Formula	Space group	Case	Method	Remark	Result
perovskite NdTiO3	-	at T = 300 K	r²SCAN+U	-	50% quantile of the κL-weighted phonon frequency distribution for a 100 nm grain size 75 1/cm; 90% quantile of the κL-weighted phonon frequency distribution for a 100 nm grain size 317 1/cm
DyRbSe2	R-3m	-	PBEsol+U+SOC	-	magnetization M 1.22 Bohr magnetons per atom
CsK2TiF6	P21/c	-	r²SCAN+U	-	average Bader charge of Cs 0.93 e; average Bader charge of K 0.90 e; average Bader charge of Ti 2.20 e; average Bader charge of F -0.82 e
ZnIrTaO6	P42nm	-	r²SCAN shifted to the HSE06 gap	-	theoretical offset of the absorption onset above the band gap 0.06 eV; E_onset (direct absorption, α = 10/μm) 1.62 eV; linear absorption coefficient (direct transitions, 589 nm) 16 per μm; η_max of an ideal 0.5 μm thick solar cell (direct transitions only) 29.3 %
SrCa2N2	P-3m1	at T = 300 K	r2SCAN	-	intragranular κ_lat along the a axis (grain size 100 nm) 2.9 W/(m·K); lattice thermal conductivity κL of an individual 100 nm crystallite along the b axis 2.9 W/(m·K); intragranular κ_lat along the c axis (grain size 100 nm) 2.7 W/(m·K)
GaAsO3	R3m	-	r2SCAN	-	energy above the hull (EAH) 86 meV/atom; cohesive energy 4.44 eV/atom; volumetric mass density 5.14 g/cm^3
DyIBr2	C2/m	-	r²SCAN+rVV10 shifted to the HSE06 gap	4f levels left out	E_onset (direct absorption, α = 1/μm) 4.53 eV; theoretical offset of the absorption onset above the band gap 0.37 eV; E_onset (direct absorption, α = 10/μm) 4.66 eV; linear absorption coefficient (direct transitions, 589 nm) 0.00 per μm; η_max of an ideal 0.5 μm thick solar cell (direct transitions only) 0.0 %
Cd(OH)F	P212121	-	r2SCAN	-	energy above the hull (EAH) 0.0 meV/atom; cohesive energy 3.48 eV/atom; volumetric mass density 5.38 g/cm^3
BiTaO4	I41/a	holes in the valence band	r²SCAN with spin–orbit coupling	-	S (300 K, doping 1e+18 cm⁻³) 678 μV/K; S (300 K, doping 1e+19 cm⁻³) 480 μV/K; S (300 K, doping 1e+20 cm⁻³) 283 μV/K; S (300 K, doping 1e+21 cm⁻³) 102 μV/K
Cu3Ag	R-3m	-	r2SCAN	-	intensity reflection coefficient at 450 nm 57 %; intensity reflection coefficient at 550 nm 69 %; intensity reflection coefficient at 633 nm 77 %; intensity reflection coefficient at 650 nm 79 %
In2AsP	P-4m2	-	r²SCAN+rVV10	-	shortest In–P distance 2.56 Å; shortest In–As distance 2.62 Å
Y4Zr3O12	P-1	-	HSE06	-	atomic volume 13.2 Å³/atom